DFT results

monoclinic Co<sub>4</sub>NiIr<sub>3</sub> (space group C2/m, #12); DFT (r2SCAN); magnetic moment per formula unit 11.4 μB
orthorhombic AgFe<sub>2</sub>SbTe<sub>4</sub> (space group Aem2, #39); mBEEF; total magnetic moment per formula unit 0.31 μB
orthorhombic Co<sub>7</sub>Ni<sub>5</sub> (space group Pmm2, #25); N12; magnetic moment per formula unit 13.70 μB
AgGaSn7 (space group P-43m); r2SCAN+rVV10; magnetic moment 0.00 μB per formula unit
LiMnO4 (space group Cmcm); DFT (r2SCAN); magnetic moment 0.00 μB/formula unit
orthorhombic CoPt<sub>2</sub>Ni<sub>2</sub> (space group Imm2, #44); DFT (PBEsol) (remark: another spin order may be lower); total magnetic moment per formula unit 3.85 μB
tetragonal Ta<sub>8</sub>W (space group I4/mmm, #139); r2SCAN+rVV10; magnetic moment per formula unit 0.00 μB
tetragonal BaPdH<sub>2</sub> (space group I4/mcm, #140); DFT (PBEsol); net magnetic moment 0.00 μB per formula unit
Na2SO4·H2O (space group P21); DFT (r2SCAN); net magnetic moment 0.00 μB per formula unit
monoclinic Y<sub>6</sub>Ag<sub>2</sub>C (space group P2<sub>1</sub>/c, #14); DFT (r2SCAN); magnetic moment 0.00 μB/formula unit
CrPtSb (space group F-43m); DFT (PBE); net magnetic moment 3.19 μB per formula unit
RbZnHTe (space group P21/m); DFT (r2SCAN); magnetic moment 0.00 μB per formula unit